First-principles data

1. GaAl3P4 in Pmm2, +0.75% biaxial strain in the (100) plane: PBEsol energy relative to the unstrained structure 1.182 meV atom⁻¹, mean in-plane stress (negative in compression) 1.301 GPa